DFT results

Compound, Space group, System, Method, Remark, Result
Ni-In compound NiIn3, No. 136, "(100)-oriented surface, d_slab = 13.5 Å", GAM, -, electronic density of states near the Fermi level (within about 0.2 eV) 0.519 states/eV per atom
RuPdP (ruthenium palladium phosphide), No. 129, at the lattice parameters of CoPdP, mBEEF, -, electronic density of states near the Fermi level (within about 0.2 eV) 0.688 states/eV per atom
CoFe2Si, Fm-3m, -, BEEF-vdW, -, electronic density of states near the Fermi level (within about 0.2 eV) 1.337 states/eV per atom; Fermi velocity averaged over the Fermi surface 2.271 10⁵ m/s; spin polarisation near the Fermi level -53.87 %; elastic stiffness constant C11 153.4 GPa; elastic stiffness constant C12 163.9 GPa; elastic stiffness constant C44 103.9 GPa
TaRh2, C2/m, -, r²SCAN, -, electronic density of states near the Fermi level (within about 0.2 eV) 0.604 states/eV per atom; energy per atom referenced to the Pnma structure 14.17 meV per atom
Mg-Ir-Pd-In compound Mg3Ir2PdIn3, No. 189, -, r²SCAN+SOC, -, electronic density of states near the Fermi level (within about 0.2 eV) 0.404 states/eV per atom
B2 NiAl, -, under uniaxial strain of -1% in the [110] direction, revTPSS, -, electronic density of states near the Fermi level (within about 0.2 eV) 0.412 states/eV per atom; Fermi velocity averaged over the Fermi surface 7.011 10⁵ m/s; strain energy per atom 1.055 meV per atom; uniaxial stress σ (positive in tension) -2.706 GPa
ZrZn7, Fm-3m, -, GGA-PBEsol, -, electronic density of states near the Fermi level (within about 0.2 eV) 0.643 states/eV per atom; G_VRH 23.14 GPa; E_VRH 63.91 GPa; elastic stiffness constant C11 99.06 GPa; elastic stiffness constant C12 84.51 GPa; elastic stiffness constant C44 47.61 GPa
L21 MgNi2Sb (110) surface, -, d_slab = 6.5 Å, r²SCAN+rVV10, -, electronic density of states near the Fermi level (within about 0.2 eV) 0.701 states/eV per atom
Ti-Nb-Ni-Zn compound TiNbNi2Zn2, No. 164, +1.5% (0001) biaxial strain, LDA (VWN), -, electronic density of states near the Fermi level (within about 0.2 eV) 0.504 states/eV per atom
MnFe2ZnN, P4/mmm, "+2% biaxial strain in the (110) plane, other dimensions held", rMS-RPBEl, -, electronic density of states near the Fermi level (within about 0.2 eV) 0.490 states/eV per atom; spin polarisation near the Fermi level -52.81 %; highest spin magnetic moment among all atomic sites 3.412 Bohr magnetons
Fe-Pt-Pd-Mn compound FePtPd3Mn3, No. 25, -, GGA-PBEsol, not the ground state, electronic density of states near the Fermi level (within about 0.2 eV) 0.925 states/eV per atom; spin polarisation near the Fermi level -30.36 %; highest spin magnetic moment among all atomic sites 3.677 Bohr magnetons
ZnTe, P63/mmc, -, GGA-PBEsol, -, electronic density of states near the Fermi level (within about 0.2 eV) 0.285 states/eV per atom; Fermi velocity averaged over the Fermi surface 5.665 10⁵ m/s